Calculated properties

According to r²SCAN+rVV10, AlAuTe2 (space group Ibam) has a Pugh's ductility index (B/G) of 1.57, a longitudinal speed of sound of 2.53 km/s, a speed of sound (transverse waves) of 1.49 km/s, a mean acoustic wave velocity of 1.65 km/s, a Debye temperature θD of 159 K and a κph,min of 0.32 W m-1 K-1.

At the r²SCAN+rVV10 level, amorphous Ge27Te46Se27 (remark: a learned potential made the glass) shows a mass per unit volume of 4.941 g cm⁻³, a modulus of elasticity of 16.467 GPa, a mean coordination number ⟨r⟩ of 2.597, an average nearest-neighbor bond length of 2.560 angstrom and a formation energy E_f of -0.040 eV atom⁻¹.

At the r²SCAN level, GaHf (space group Pbcm) shows a total magnetic moment per atom of 0.00 μB/atom.

At the r²SCAN+U level, K4CuV5O15Cl (space group P4) shows an average spin moment per Cu atom including induced moments of 1 μB.

According to vdW-DF-cx, NbF5 (space group C2/m) has a calculated band-gap energy of 4.97 eV.

According to HSE06, BaAg2TiSe3S (space group P1) has an optical dielectric constant of 6.89, a RI of 2.63, an optical birefringence of 0.141, an electronic zero-frequency reflectivity R(0) of 0.201 and an electronic polarizability of 32.9 Å³ per formula unit.

At the PBEsol level, GeSi4 (space group I-4m2) (at 1 GPa) shows a lowest zone-centre optic mode frequency (negative when imaginary) of 81.13 cm⁻¹.

According to r²SCAN, CaIn2La (space group P4/mmm) has an electric field gradient Vzz at Ca of 0.63 ×10²¹ V/m², a Ca-site field-gradient asymmetry parameter of 0.00, an abs(CQ) for Ca of 0.618 MHz, a highest Ca NQR frequency of 0.132 MHz, an electric field gradient Vzz at La of -6.72 ×10²¹ V/m² and a La-site field-gradient asymmetry parameter of 0.00.

According to r²SCAN+rVV10, BiCLa3 (space group Pm-3m) has a R(450 nm) of 35 %, a R(550 nm) of 26 %, a R(633 nm) of 28 % and a R(650 nm) of 30 %.

According to r²SCAN+rVV10, S4Se2W3 (space group P-6m2) has an electron effective mass of 0.45 m₀.

According to r²SCAN, Pb3Ga2O6 (space group I4/mmm) has a lowest zone-centre optic mode frequency (negative when imaginary) of -89.35 cm⁻¹.

At the r²SCAN with HSE06 band edges level, ZrRu on 4H-SiC(000-1) (remark: this method failed its lab check) shows a barrier height ΦBn of 1.77 eV and a barrier height ΦBp of 1.37 eV.

According to r²SCAN with HSE06 band edges, a F-for-O substitution in Al4Mg2O18Si5 (space group Cccm) (site 8l at 0.25 0.54 0, in the growth that favours it most) has an energy of formation for net charge +1 with the electron chemical potential at the VBM of -2.58 eV, an energy of formation for net charge 0 with the electron chemical potential at the VBM of 3.08 eV and an energy of formation for net charge -1 with the electron chemical potential at the VBM of 7.65 eV.

At the PBEsol level, molybdenum mononitride (space group P63/mmc) (+2.4% biaxial strain in the (11-20) plane) shows a lowest zone-centre optic mode frequency (negative when imaginary) of 96.90 cm⁻¹.

According to optPBE-vdW, AuPdPtTa (space group I-4m2) has a mean density of states in a window of roughly ±0.2 eV centred on EF of 0.877 states/eV per atom and an average Fermi velocity of 2.505 10⁵ m/s.

According to PET-OMat-S (machine-learned potential), IrMoNbZr (space group F-43m) has a bulk elastic modulus of 204 GPa.